Computed values

| Compound | Symmetry | System | Method | Result |
|---|---|---|---|---|
| NaBaNdSi₃O₉ | P2₁2₁2₁ | - | DFT-r2SCAN | electron DOS effective mass 0.46 m0; conduction-band effective DOS at room temperature 7.8e+18 cm⁻³; energy of the next conduction band above the lowest one 0.77 eV; hole effective mass 8.9 m0; m_h* (DOS) 6.1 m0; effective density of states for holes at room temperature 3.8e+20 cm⁻³ |
| VMo₂Cr₃ | Cmmm | - | DFT-r2SCAN | magnetization 0.11 T; spin polarization P at the Fermi energy -31 % |
| TaMn₂Pt₉ | P4/mmm | - | DFT-r2SCAN | B_0 242 GPa |
| Li₃Co₃Ga₄ | P-3 | double counting: fixed, bands: r2scan, kelvin: 600 | r2SCAN+DMFT at 600 K with a fixed double counting | percentage of magnetic-ion-derived states at the poorer edge of the DMFT gap E_g, reported as 0 if E_g is zero or set by a wide band 0.00 % |
| rhombohedral LaGaO₃ | - | 300 K | DFT-r2SCAN | median mean free path of heat-carrying phonons 2.6 nm; median group velocity of heat-carrying phonons 2.7 km s⁻¹; median heat-carrier lifetime 1.3 ps |
| C₆H₁₆I₂N₂Pt | C2/c | - | r2SCAN+rVV10 | mean Bader basin volume V_Bader of N 7.8 Å³; mean Bader basin volume V_Bader of H 6.4 Å³; mean Bader basin volume V_Bader of Pt 22.4 Å³; mean Bader basin volume V_Bader of C 8.4 Å³; mean Bader basin volume V_Bader of I 47.2 Å³ |
| BaAuIn | P-62m | - | DFT-r2SCAN | imaginary dielectric function ε_2 (interband only) at 3 eV 12; imaginary dielectric function ε_2 (interband only) at 5 eV 4.9 |
| Li₆LaPd₂ | P4/mmm | - | DFT-r2SCAN | imaginary dielectric function ε_2 (interband only) at 3 eV 4.9; imaginary dielectric function ε_2 (interband only) at 5 eV 3.9 |
| AlCrW₂O₈ | P2/c | 600 K | r2SCAN+U | a-axis phonon thermal conductivity κ_ph 5.2 W/(m K); κ_L,b 4.3 W/(m K); lattice thermal conductivity along the c axis 4.7 W/(m K) |
| Si2N2O | Cmc21 | F on O's site | DFT-r2SCAN | (+/-) CTL above the VBM 3.17 eV |
| HfZrSe4 | C2/c | - | r2SCAN+rVV10 | energy barrier for interlayer sliding 0.25 meV Å⁻²; sliding barrier ΔE_slide (larger value if there are two inequivalent gaps) 0.25 meV Å⁻² |
| CaRu₂O₆ | Pnma | 300 K | DFT-r2SCAN | 3rd-order/2nd-order force ratio in percent for thermal displacements with classical statistics 16; percentage contribution of four-phonon processes to the scattering of heat-carrying phonons 3; tunnelling contribution as a percentage of thermal conductivity 7 |